According to r2SCAN, SSn2Te3 [R-3m] has a unit cell volume (hexagonal axes) of 1137 Å³ and a number of formula units Z of 6. According to GFN1-xTB (tight binding), ordered AlP0.5As0.25Sb0.25 [Cm] has a cell volume (16 atoms) of 354.8 Å³. At the PBEsol level, Bi2Hg3 [P-3m1] shows a volume of the unit cell (Z = 1) of 146.1 Å³. According to MACE-MPA-0 (machine-learned potential), AgAuLa3 [Cmcm] has a cell volume V (20 atoms) of 585.5 Å³.